According to r²SCAN, AgAuSe in C2/m, monoclinic has an imaginary dielectric function ε_2 (interband only) at 3 eV of 11 and an imaginary dielectric function ε_2 (interband only) at 5 eV of 8.8.